DFT results

## orthorhombic bismuth chromite
HSE results
conventional cell volume (20 atoms): 230.8 Å³
volume per atom: 11.54 Å³

## NbOF2 (space group P4/mmm)
PET-OMat-S (machine-learned potential) results
cell volume: 67.86 Å³
number of formula units Z: 1

## InCuSc2O4 (space group P-6m2)
GGA-PBEsol results
cell volume (Z = 1): 107.5 Å³

## Ba2LaNbO6 (space group C2/m)
r²SCAN results
volume of the conventional unit cell: 323.7 Å³
number of atoms in the cell: 20

## rock salt potassium bromide (space group Fm-3m)
GGA-PBEsol results
unit cell volume: 278.1 Å³
number of formula units Z: 4

## C5H12N8O8 (space group I-4)
r²SCAN+rVV10 results
cell volume V (66 atoms): 547.8 Å³

## TaNbP2 (space group P-6m2)
optB88-vdW results
unit cell volume: 64.77 Å³
number of formula units Z: 1
volume per atom: 16.19 Å³

## boron monoselenide (space group P-3m1)
rVV10 results
unit cell volume: 67.05 Å³
number of atoms in the cell: 4